Calculated properties

Q: What does PBEsol+U+SOC give for cubic YOH (F-43m)?
A: The calculated band gap is 3.52 eV.
Measurements on YOH (fcc) find an optical gap of 3.6 eV (film, direct allowed transitions, approximate value).

Q: What does PBEsol give for Mo3As (Pm-3n) (in the unit cell of Nb3As)?
A: The calculated band gap is 0.00 eV.

Task: estimate the vdW-DF2 result for CoPt7 (I4/mmm).
Answer: calculated band gap 0.00 eV

Q: What does HSE06 give for La2MgSn2 (P4/mbm)?
A: The calculated band gap is 0.00 eV.

Q: What does HSE12 give for L12 Ni3Ge (Pm-3m)?
A: The calculated band gap is 0.00 eV.

Task: estimate the HISS result for ScPd3B (Pm-3m).
Answer: calculated band gap 0.00 eV

Q: What does HSE06 give for kesterite Ag2ZnGeS4 (I-4)?
A: The calculated band gap is 2.16 eV.
As measured, Ag2ZnGeS4 (phase not stated) has a band gap of 2.5 eV (powder).

Task: estimate the AM05 result for TiNH (F-43m) (in the unit cell of ZrNH).
Answer: calculated band gap 0.36 eV